| Compound | Space group | Theory | Longest distance from Pd to its first shell of neighbours [Å] |
|---|---|---|---|
| Ca1 O6 Pd2 Sr1 | Amm2, no. 38 | r²SCAN | 2.052 |